First-principles data

Task: estimate the r²SCAN with HSE06 band edges result for Pt<sub>Ti</sub> in Ba<sub>4</sub>PtTi<sub>2</sub>O<sub>10</sub> in Cmce (optimal growth conditions for forming the defect) (remark: further charges may be stable).
Answer: formation energy at the VBM for charge state 0 0.00 eV

Q: What does r2SCAN give for Cd<sub>In</sub> (site 4 of 5) in In<sub>5</sub>GaP<sub>2</sub>Sb<sub>4</sub> in Pmm2 (1 out of 10)?
A: The lattice parameter along the a axis is 4.356 Å, the unit cell dimension b is 4.412 Å, the lattice parameter c is 19.12 Å, the avg. dopant–NN distance (4 neighbors) is 2.778 Å and the volume change per atom is -0.537 %.

Task: estimate the r2SCAN result for HgCdTe2 in P-4m2.
Answer: Voigt–Reuss–Hill shear modulus 13.89 GPa, isotropic Young's modulus in the Voigt–Reuss–Hill (VRH) scheme 37.37 GPa, second-order elastic constant C<sub>11</sub> 63.18 GPa, second-order elastic constant C<sub>12</sub> 23.15 GPa and second-order elastic constant C<sub>13</sub> 34.82 GPa

Q: What does r²SCAN+rVV10 give for La<sub>3</sub>Au<sub>2</sub>As<sub>4</sub> in C2/m?
A: The n(La 5d) per atom summed over filled states is 2.0, the n(La 4f) per atom summed over filled states is 0.2, the normalized first moment of the occupied La 4f projected density of states about E<sub>F</sub> is -1.47 eV, the n(Au 5d) per atom summed over filled states is 9.6, the normalized first moment of the occupied Au 5d projected density of states about E<sub>F</sub> is -4.52 eV and the n(As 4s) per atom summed over filled states is 1.6.